Computed values

Formula	Space group	Method	Remark	Result
In2AlN3	Cmc2_1	r²SCAN	-	magnetic moment 0.00 μB/formula unit
Ba2FeO3F	P4/nmm	r²SCAN+U	-	magnetic moment 0.00 μB per formula unit
TaO(AsO4)	P4/n	r²SCAN	-	magnetic moment per formula unit 0.00 μB
Mo2S3	P21/m	rVV10	-	magnetic moment per formula unit 0.00 μB
Ti2Sn2N	P-3m1	r²SCAN	-	magnetic moment 0.00 μB/formula unit
RhCo5	P4/mmm	AM05	another spin order may be lower	net moment 8.99 μB/formula unit
Eu3Pt3SiP2	P-6m2	r²SCAN	the magnetic order is undecided	net magnetic moment 0.00 μB/formula unit
K2MgMn2P2F2	I4/mmm	r²SCAN	-	net moment per formula unit 0.00 μB
Sc3Zr3RhTe2	P-62m	r²SCAN	-	total magnetic moment per formula unit 1.02 μB
LaNiAsH	P4/nmm	r²SCAN	-	net magnetic moment 0.00 μB/formula unit
NaSbBr6	P4_2/m	r²SCAN+rVV10	-	net moment 0.00 μB/formula unit
BeCu4O6	R-3m	GGA-PBE	doubtful; another spin order may be lower	magnetic moment per formula unit 0.66 μB
Ag8Ga7AlO16	C2/m	r²SCANh	-	total magnetic moment 0.00 μB per formula unit
Ba4Hg5O8I2	P-1	r²SCAN	-	magnetic moment per formula unit 0.00 μB
Cs4CdNi3F12	R-3m	r²SCAN+U	-	magnetic moment 0.00 μB per formula unit
tetragonal TlReO4	-	r²SCAN	-	magnetic moment 0.00 μB/formula unit
Dy2Pd3PbBi	R3m	r²SCAN	4f moments left out	total spin moment 0.00 μB/formula unit
As2S3	P6_3cm	r²SCAN+rVV10	-	net magnetic moment per formula unit 0.00 μB
ThCu5Sb3	P4/nmm	r²SCAN+rVV10	-	total magnetic moment per formula unit 0.00 μB
Na2NiTiO4	P2/m	HSE06	other calculations of this phase find no net moment	total magnetic moment 2.0 μB/formula unit
Cr3Al	Pm-3n	r²SCAN	-	magnetic moment per formula unit 0.00 μB
Sc5Co4Sb	P4/mmm	BLYP+SOC	-	net moment per formula unit 0.38 μB
TiTa7	Pm-3	r²SCAN	-	total magnetic moment per formula unit 0.00 μB
AlCo	C2/m	GGA-PBEsol	-	total spin moment per formula unit 0.43 μB